Calculated properties

With r2SCAN+rVV10, we obtain for 2L-TiVSe4 a normal stiffness of 65.5 GPa/nm, a shear-mode force constant per unit area of 23.6 GPa/nm and a z_min(upper-layer nuclei) − z_max(lower-layer nuclei) of 3.04 Å.